Calculated properties

When a neutral Si vacancy (site 1 of 5) in Zr2Ti6Si7Ge in Cm (32-atom cell, from the pure elements) is calculated with hybrid DFT (HSE06) (remark: doubtful: it includes the strain energy of another functional's geometry), the defect formation energy is 2.95 eV.